Au3Sn3Sb (gold tin antimonide) [P2_1/m]; r²SCAN; mean Au Bader volume: 25.7 Å3; mean Sn Bader volume: 23.1 Å3; mean Sb Bader volume: 31.2 Å3
intermetallic TiNi6Ga [P4/mmm]; r²SCAN; volume dependence of the magnetic moment, ∂ln m/∂ln V: 1.76; bulk modulus (K): 209 GPa
RbInBr2 [Pmmn]; r2SCAN+rVV10; nearest-neighbour bond length d(In–Br): 3.28 Å; nearest-neighbour bond length d(Rb–Br): 3.35 Å
intermetallic YAl [Cmcm]; r²SCAN; phonon free energy at 50 K: 32 meV atom⁻¹; phonon free energy at 100 K: 29 meV atom⁻¹; phonon free energy at 200 K: 11 meV atom⁻¹; phonon free energy at 298 K: -18 meV atom⁻¹; phonon free energy at 600 K: -149 meV atom⁻¹; phonon free energy at 1000 K: -382 meV atom⁻¹
CsC4O2N2H3S [C2/m]; r²SCAN; 5p orbital population per Cs atom (occupied states): 6.0; normalized first moment of the occupied Cs 5p projected density of states about the VBM: -7.38 eV; 2p orbital population per C atom (occupied states): 2.3; normalized first moment of the occupied C 2p projected density of states about the VBM: -6.06 eV; 2p orbital population per O atom (occupied states): 4.8; normalized first moment of the occupied O 2p projected density of states about the VBM: -3.54 eV
CeAuPb [P63/mmc]; r²SCAN; average partial charge on cerium by Bader partitioning: 1.51 e; average partial charge on gold by Bader partitioning: -1.02 e; average partial charge on lead by Bader partitioning: -0.49 e
C18H20N6O10 [C2]; r2SCAN with spin–orbit coupling; VB spin splitting: 0.00 meV; spin-orbit-induced spin splitting in the conduction band: 0.00 meV
intermetallic Sc2RuCo3 [R-3m]; r²SCAN; D(E) averaged from about 0.2 eV below to about 0.2 eV above EF: 0.770 states/eV per atom; spin polarization near the Fermi level: -49.48 %; maximum atom-resolved spin moment: 1.691 Bohr magnetons